Computed values

hexagonal Zr2InN in P63/mmc; MACE-MPA-0 (machine-learned potential); cell volume V (Z = 2) 140.4 Å³
monoclinic Zr3VAu2 in Cm; HSE06; unit-cell volume (Z = 2) 232.9 Å³
PaFeH5 in Immm; r²SCAN; cell volume (Z = 2) 108.1 Å³
hexagonal Co in P6/mmm; PBEsol; unit cell volume (3 atoms) 31.53 Å³
high-temperature tetragonal NbO(PO4); PBE; cell volume V 177.4 Å³; number of formula units Z 2; volume per atom 12.67 Å³
δ-WN in P-6m2; PET-MAD-S 1.6 (machine-learned potential); cell volume V (2 atoms) 20.27 Å³
orthorhombic Mn5Ga2B2 in Cmce; r²SCAN; cell volume V (36 atoms) 413.6 Å³
trigonal MgCdZnP2 in P3m1; r²SCAN; volume of the conventional unit cell (Z = 1) 99.40 Å³; volume per atom 19.88 Å³
monoclinic Ba4BiAsCl2 in P2/m; r2SCAN+rVV10; cell volume V (Z = 1) 303.1 Å³
tetragonal LiCu2VS4 in P-42m; PBEsol; conventional cell volume (Z = 1) 168.1 Å³
orthorhombic Mg6La4CdAg in Fmm2; PBEsol; unit cell volume 1258 Å³; number of formula units Z 4; volume per atom 26.20 Å³
orthorhombic VFe2Ir5 in Fmm2; r²SCAN; cell volume 433.9 Å³; number of atoms in the cell 32